Crystal & Symmetry & System & Functional & γ$_{surf}$ [J/m2] \\
\hline
V8MoTc2 & C2/m & (11-1) surface & r²SCAN & 3.26 \\